Formula & Space group & Case & Theory & Mean fractional phonon linewidth at T = 300 K from r²SCAN Boltzmann transport calculations [%] \\
\hline
La2Sn2O5S2 & I4/mmm & temperature: 300 & Boltzmann equation in r2SCAN & 9.90 \\